Computed values

[PET-OMat-S (machine-learned potential)] monoclinic Li2 Lu1 Mn1 Se4 [P2/m]: volume of the unit cell = 165.6 Å³, number of atoms in the cell = 8, volume per atom = 20.70 Å³
[PET-MAD-S 1.6 (machine-learned potential)] hexagonal Ag2 S6 Te1 V3 [P-62m]: volume of the conventional unit cell (Z = 1) = 214.2 Å³
[r2SCAN] Ba3SrNb2O9 [P-3m1]: conventional cell volume (Z = 1) = 235.4 Å³
[EAM (force field)] rhombohedral Al1 Cu1 [R-3m]: volume of the unit cell (hexagonal axes) = 77.90 Å³, number of atoms in the cell = 6, volume per atom = 12.98 Å³
[PET-OMAD-S (machine-learned potential)] trigonal Ga1 In1 N4 Sc2 [P3m1]: conventional cell volume = 110.2 Å³, number of formula units Z = 1
[SevenNet-0 (machine-learned potential)] tetragonal Bi1 O1 Te1 [I4/mmm] (remark: doubtful: it relaxed to a cell whose proportions differ from the given one's by over 8%): cell volume V = 296.1 Å³, number of atoms in the cell = 12
[rVV10] monoclinic Hf1 S4 Te1 [C2/m]: cell volume (Z = 2) = 289.0 Å³, volume per atom = 24.08 Å³
[r²SCAN+rVV10] Zn12GaAl3Sb8Te10 [P1]: unit cell volume = 991.8 Å³, number of formula units Z = 1